Computed values

Calculations on MnO2 (P42/m) with r2SCAN+U yield an AFM–PM transition temperature TN of 97 K, a T_MFA of 155 K and a total magnon bandwidth W_mag of 38 meV. Experiment gives MnO2 (pyrolusite, P42/mnm) a Néel temperature of 90 K.
Calculations on positive charge carriers (holes) in BaSe₂O₅ (P2₁/c) with r2SCAN + SOC (remark: The holes are so heavy that they may hop rather than move in bands, which the calculation assumes) yield a S (300 K, doping 1e+18 cm⁻³) of 728 μV/K, a S (300 K, doping 1e+19 cm⁻³) of 530 μV/K, a S (300 K, doping 1e+20 cm⁻³) of 332 μV/K and a S (300 K, doping 1e+21 cm⁻³) of 140 μV/K.
Calculations on Hᵢ in AuAlTe₂ (P4₂/m) (at the defect's most favorable μ limit) with r2SCAN+rVV10 with HSE06 band edges yield a formation energy for EF in the middle of the band gap of 1.89 eV.
Calculations on ScZn₂Ga₂ (I4/mmm) with DFT-PBEsol yield a bulk elastic modulus of 91 GPa.
With r2SCAN shifted to the HSE06 gap, we obtain for KAcPdO₃ (C2/m) a long-wavelength index of refraction of 2.14, an electronic dielectric constant of 4.57, a refractive index at 589 nm of 2.25, a static electronic birefringence of 0.296, a birefringence (λ = 589 nm) of 0.410 and an energy at which direct absorption first reaches 1 per micrometre of 3.12 eV.
With r2SCAN, with independent particles, we obtain for UOsGa₃ (Pm3̄m) a film extinction coefficient at 365 nm of 2.35 and an index of refraction of the film at 365 nm of 3.03.
With DFT-r2SCAN, we obtain for Ag₂CuSiS₄ (I4̄) a copper electric field gradient (Vzz) of -0.26 ×10²¹ V/m², an electric field gradient asymmetry η at the copper nucleus of 0.00, an absolute value of the nuclear quadrupole coupling constant of copper of 1.40 MHz, a highest-frequency Cu NQR line of 0.700 MHz, a silicon electric field gradient (Vzz) of -0.06 ×10²¹ V/m² and an electric field gradient asymmetry η at the silicon nucleus of 0.00.
With HSE06 + SOC, we obtain for positive charge carriers (holes) in high cristobalite (SiO₂) a S (600 K, doping 1e+18 cm⁻³) of 813 μV/K, a S (600 K, doping 1e+19 cm⁻³) of 614 μV/K, a S (600 K, doping 1e+20 cm⁻³) of 416 μV/K and a S (600 K, doping 1e+21 cm⁻³) of 217 μV/K.
Calculations on CsTlCoCl₆ (C2) with r2SCAN+U+rVV10 yield a formation energy per atom of -1.26 eV atom⁻¹.
Calculations on the (0001) surface of Cs2CeCl6 (P-3m1) (12.0 Å film) with DFT-r2SCAN yield an E_vac − E_CBM of 5.33 eV.
Calculations on NaC2O3N2H3 (P21/m) with GW (G0W0 from r2SCAN) yield a calculated smallest direct gap of 4.70 eV, a renormalisation factor Z at the valence-band maximum of 0.77 and a quasiparticle residue at the bottom of the conduction band of 0.78.
Calculations on CuMgIn₂Te₄ (I4̄2m) with r2SCAN+rVV10 yield an interband ε2 at 3 eV of 5.6 and an interband ε2 at 5 eV of 8.5.
Calculations on AuInZrS3 (Cmcm) with DFT-r2SCAN yield an energy above the hull (EAH) of 105 meV per atom, a cohesive energy Ec of 4.43 eV atom⁻¹, a ρ_calc of 6.05 g/cm³ and a formation energy per atom including spin-orbit coupling of -1.032 eV atom⁻¹.
Calculations on Cs₂SBr₆ (Fm3̄m) with DFT-r2SCAN yield a r2SCAN gap without SOC of 1.65 eV.
Calculations on BaRhIrGe2 (I-4m2) with DFT-r2SCAN yield a CIELAB lightness L* of 72, an a* coordinate in CIELAB color space of 5, a b* of 2 and a C* (CIELAB color) of 5.
With r2SCAN+D3(BJ), we obtain for ZrSnSSe₃ (Pmn2₁) a formation energy per atom of -1.01 eV atom⁻¹.
Calculations on La3Au2Ge2 (C2/m) with DFT-r2SCAN yield a 5d-projected electron count per La site in the occupied bands of 2.1, a lanthanum 5d band centre (filled states only, Fermi level at zero) of -2.36 eV, a 4f-projected electron count per La site in the occupied bands of 0.2, a lanthanum 4f band centre (filled states only, Fermi level at zero) of -1.97 eV, a 5d-projected electron count per Au site in the occupied bands of 9.5 and a gold 5d band centre (filled states only, Fermi level at zero) of -5.12 eV.
With DFT-HSE06, we obtain for SrZnNi₂F₈ (Cmmm) a calculated band gap of 6.24 eV.
Calculations on Gaᵢ in In₂GaF₅ (C2/c) with r2SCAN+rVV10 with HSE06 band edges yield an E_ZPL (hole capture, initial charge 0) of 1.96 eV, an E_rel (h⁺ capture at q = 0) of 0.71 eV, a mean phonon energy Eph for capture of a hole by the 0 charge state of 18 meV, a classical activation barrier to radiationless hole capture at a centre of charge 0 of 0.55 eV, a photoluminescence peak energy for radiative recombination of a valence-band hole with the defect in charge state 0 of 1.25 eV and an emission bandwidth at 300 K for hole capture by a center of charge 0 of 0.46 eV.
Calculations on La₂Pt₄AuGa₃ (P4̄m2) with DFT-r2SCAN yield a real part of the dielectric constant at a wavelength of 633 nm of -3.1 and an imaginary relative permittivity (2nk) at 633 nm of 14.
With DFT-r2SCAN, we obtain for HfPd₆Au₂ (C2/m) a calculated band gap of 0.00 eV.
Calculations on gallium dissolved at low concentration in ZrIn₃ (I4/mmm) with DFT-r2SCAN (remark: it replaces In; with a chemical potential of -0.13 eV for the replaced atom) yield a solution energy E_sol (elemental solute reference) of -0.37 eV.
With DFT-r2SCAN, we obtain for La₃CoSiS₇ (P6₃) an electron DOS effective mass of 1.5 m_e, a NC (300 K) of 4.8e+19 cm^-3, an energy difference from the first conduction band to the next with the same spin of 0.50 eV, a valence-band hole effective mass of 4.3 m_e, a m*_DOS,h of 7.6 m_e and an effective DOS Nv (T = 300 K) of 5.3e+20 cm^-3.
With DFT-r2SCAN, we obtain for Lu_Sn in Ta₃Sn (Pm3̄n) (1 of 8 replaced) a N(E) within ~0.4 eV of EF of 0.878 states/eV per atom.